Computed values

[N12-SX] HfSnPt2Se8 [P2/m]: theoretical smallest direct gap = 1.475 eV
[DD-r2SCANH with spin-orbit coupling] cinnabar-type HgSe: excess of the least direct gap over the band gap by DD-r2SCANH = 0.00 eV
[r2SCAN] Cm(OH)3 [P63/m]: energy above hull = 0.0 meV/atom, cohesive energy = 4.75 eV/atom, density = 7.50 g/cm³, net moment = 0.00 μB per formula unit, formation energy with spin-orbit coupling = -1.981 eV/atom
[r2SCAN] double perovskite Sr2YbIrO6: states at the Fermi level per eV per atom of its element (Sr 4d) = 0.028, states at the Fermi level per eV per atom of its element (Yb 5d) = 0.074, states at the Fermi level per eV per atom of its element (Yb 4f) = 0.65, states at the Fermi level per eV per atom of its element (Ir 5d) = 0.99, states at the Fermi level per eV per atom of its element (O 2p) = 0.11
[r2SCAN] Sc3Zn5(001) surface [I4/mmm], top layer ScZn, then 2 Zn and, on the other side, top layer 2 Zn, then Sc: mean surface energy = 1.46 J/m², mean tensile surface stress averaged over directions = 1.5 N/m
[r2SCAN+U] ordered W0.5Mo0.5O2 [Cmmm], at T = 600 K: cubic forces at classical thermal displacements percent of harmonic = 19, four phonon percent of heat carrying phonons scattering = 7, tunnelling percent of conductivity = 2
[r2SCAN] La2W2O7(TeO3)2 [P-1]: energy of formation = -2.43 eV per atom
[r2SCAN+D3(BJ)] Sc3AlO6 [R-3] (remark: without LO-TO splitting): top optical phonon = 717 cm⁻¹
[HSE06] Mg5NiO6 [C2/m], (131) surface, ending in Mg5NiO6 over Mg5NiO6, from the bulk band edges: surface ionization energy = 5.78 eV
[r2SCAN+rVV10] C10H14CoN8O2 [P-1]: elastic constant (C45) = 0.0 GPa, elastic constant (C46) = -1.9 GPa, elastic constant (C56) = 2.9 GPa
[r2SCAN] PbPt2O4(10-1) surface [P-1], top layer O, then O and 2 Pt: work function = 6.17 eV
[PBEsol] Cu2SiSe3 [Cc], (010) in-plane biaxial strain of +1.5%: volume = 20.8 Å³ per atom
[r2SCAN] ZrPtIn [P-62c]: reflectance (450 nm) = 50 %, reflectance (550 nm) = 57 %, reflectance (633 nm) = 56 %, reflectance (650 nm) = 56 %
[r2SCAN+rVV10] Rb2Tl2SnBr6 [C2/m]: field gradient Vzz (Rb) = 1.94 ×10²¹ V/m², field gradient's asymmetry (Rb) = 0.99, quadrupole coupling size (Rb) = 6.26 MHz, highest NQR line (Rb) = 3.61 MHz, field gradient Vzz (Tl) = 2.07 ×10²¹ V/m², field gradient's asymmetry (Tl) = 0.10
[r2SCAN] Sc2MgZr4 [Cmmm]: net moment = 0.11 μB per atom
[CAM-B3LYP] CuBC4N4 [P-43m]: theoretical band gap = 7.96 eV